| Crystal | Symmetry | Theory | Remark | Total magnetic moment [μB per formula unit] |
|---|---|---|---|---|
| BGa2Mo | P-3m1 | DFT-r2SCAN | - | 0.00 |
| Be7HgMg8Te16 | I-4 | HSEsol | - | 0.00 |
| Al4Co2NiRh | P4/mmm | LDA (VWN) | - | 0.41 |
| UV2O6 | C2/m | DFT-r2SCAN | another spin order may be lower | 4.00 |
| Hg2OF2 | C2/m | DFT-HSE06 | - | 0.00 |
| Cl6Cs2GeSn | Fm-3m | DFT-HSE06 | - | 0.00 |
| Ca2NiN2 | I4/mmm | DFT-r2SCAN | - | 0.00 |
| MnO6Pb2Te | C2/m | r2SCAN+U | - | 0.00 |